First-principles data

r²SCAN+rVV10 gives tetragonal K2PbSnTe4 [I-42m, tetragonal] an E_hull of 12 meV per atom, a cohesive energy Ec of 3.04 eV/atom, a theoretical density of 5.36 g/cm³ and a formation energy with SOC of -0.717 eV/atom.

r2SCAN gives β-BaB4O7 (remark: without LO-TO splitting) a maximum zone-center phonon frequency (no LO-TO splitting) of 1347 cm^-1.

r²SCAN+rVV10 gives triclinic C10H18Cl3N2O5Tb [P-1, triclinic] an electron density-of-states effective mass of 4.6 m0, a conduction band effective density of states Nc at 300 K of 2.5e+20 per cm³, an energy separation between the two lowest conduction bands of 0.06 eV, a hole mass of 7.7 m0, a valence band DOS mass of 8.4 m0 and a hole effective density of states (Nv) at 300 K of 6.1e+20 per cm³.

r²SCAN+rVV10 with HSE06 band edges predicts that V_{S} in tetragonal Ag2CdSnS4 [I-42m, tetragonal] has a zero-phonon line for hole capture in charge state +1 of 0.73 eV, a lattice reorganization energy λ (h⁺ capture, initial q = +1) of 0.23 eV, a ⟨ħω⟩ (h⁺ capture, initial q = +1) of 21 meV, a lower bound on the Huang–Rhys factor S for hole capture in charge state +1 of 10.6, a ΔEb (classical, nonradiative hole capture, q = +1) of 0.27 eV and a luminescence band maximum for radiative capture of a hole by the defect with charge +1 of 0.50 eV.

r2SCAN predicts that tetragonal La2Ni3AuSn4 [P-4m2, tetragonal] has an average Bader volume per La atom of 22.7 Å³, an average Bader volume per Ni atom of 17.0 Å³, an average Bader volume per Au atom of 24.2 Å³ and an average Bader volume per Sn atom of 22.8 Å³.

r²SCAN+U gives tetragonal PbCo2V2O8 [I41cd, tetragonal] a bulk/shear modulus ratio of 1.93, a longitudinal speed of sound of 5.18 km s⁻¹, a transverse elastic wave velocity vt of 2.87 km s⁻¹, an average speed of sound of 3.20 km s⁻¹, a Debye temperature TD of 410 K and a κph,min of 1.1 W m-1 K-1.

r²SCAN+rVV10, from the Fermi surface gives orthorhombic LiLu2Te3 [Immm, orthorhombic] a mean free-carrier plasma frequency ωpl of 3.50 eV.

r2SCAN gives FeRh4Pt5 [Pmmm] a DOS at the Fermi level (SOC included) of 1.48 per eV per atom and a SOC-corrected cohesive energy of 5.23 eV/atom.

r²SCAN with spin–orbit coupling gives tetragonal FeCoZn [I4mm, tetragonal] an orbital moment per Co atom (M ∥ c) of 0.062 Bohr magnetons and a Co orbital magnetic moment (spin quantization axis along a) of 0.064 Bohr magnetons.

r²SCAN+U predicts that cubic Sr2CoNbO6 [Fm-3m, cubic] has an E_hull of 0.0 meV per atom and a theoretical density of 5.99 g/cm³.

r²SCAN+rVV10 predicts that orthorhombic Sr3GeBr2 [Immm, orthorhombic] has a shear elastic modulus of 17 GPa and a Young's modulus E of 42 GPa.

DD-RSH-CAM gives F_{O} in cubic Ge(SeO3)2 [Pa-3, cubic] a (+1/0) defect level above the top of the valence band of 3.61 eV, a donor ionization energy (+1/0) of 3.34 eV, an acceptor ionization energy (0/−1) of 5.42 eV and a (0/−1) defect level below the bottom of the conduction band of 1.53 eV.

r2SCAN predicts that rhombohedral Sc4NiRh2Au [R-3m, rhombohedral] has an EFG Vzz (Ni) of 0.99 ×10²¹ V/m², a nickel electric field gradient (EFG) asymmetry parameter of 0.00, a Ni quadrupolar coupling constant CQ (absolute value) of 3.87 MHz, a highest NQR transition frequency for Ni of 1.93 MHz, an EFG Vzz (Rh) of -0.19 ×10²¹ V/m² and a rhodium electric field gradient (EFG) asymmetry parameter of 0.00.

r²SCAN+rVV10 gives orthorhombic BiRu2O5 [Pnn2, orthorhombic] a highest magnetic moment on any atom of 0.78 Bohr magnetons, a magnetic polarization J of 0.00 T and an energy of the lowest non-ferromagnetic order relative to the ferromagnetic state of -32 meV per magnetic atom.

r2SCAN gives tetragonal CsBaMg2F7 [P4/mmm, tetragonal] an effective mass of conduction electrons within the a–b plane of 0.60 m0 and an electron effective mass along the c axis of 0.47 m0.

r2SCAN predicts that cubic BaHg [Pm-3m, cubic] has a mean atomic volume of 36.1 Å³/atom.

PBEsol gives a (11-20)-oriented surface of rhombohedral CuFeSb [R3m, rhombohedral] (d_slab = 8.1 Å) an electronic DOS in a window of about ±0.2 eV centered on the Fermi energy of 0.643 states/eV per atom, a spin polarization near the Fermi level of -21.08 % and a highest spin moment of any atom of 2.849 Bohr magnetons.

r²SCAN+U gives Na4Fe3AlO8 [P1] an E_f of -2.06 eV/atom.

r2SCAN predicts that La4Cu3MoO12 [P21/m] has a hole mass along the b-axis of 6.6 m0 and a hole mass parallel to the c-axis of 8.8 m0.

r²SCAN with HSE06 band edges predicts that Cr on Sn's site in AgSnO(PO4) [C2/c] (in equilibrium with the phases into which the crystal would decompose) (remark: further charges may be stable) has an energy of formation for net charge 0 with the electron chemical potential at the VBM of 0.45 eV and an energy of formation for net charge -1 with the electron chemical potential at the VBM of 1.99 eV.

r2SCAN predicts that rhombohedral CuGaF6 [R-3, rhombohedral] (remark: without LO-TO splitting) has a maximum zone-center phonon frequency (no LO-TO splitting) of 621 cm^-1.

r²SCAN+D3(BJ) gives InGaS3 [Cmc21] a maximum zone-centre phonon frequency ω_max of the modelled cell of 393.7 cm^-1.

PBEsol predicts that tetragonal BaLuTe2F [P4/mmm, tetragonal] has a shear modulus (VRH average) of 29.86 GPa, an isotropic Young's modulus in the Voigt–Reuss–Hill (VRH) scheme of 75.28 GPa, an elastic modulus C11 of 111.5 GPa, an elastic modulus C12 of 25.44 GPa and an elastic modulus C13 of 13.80 GPa.

r²SCAN+rVV10 predicts that orthorhombic AgInTeSe [I212121, orthorhombic] (T = 300 K) has a phonon thermal conductivity in the a direction inside one 100 nm grain of 0.56 W m-1 K-1, a b-axis lattice thermal conductivity of a single 100 nm grain of 0.61 W m-1 K-1 and a lattice contribution to the thermal conductivity along c within one grain of size 100 nm of 0.53 W m-1 K-1.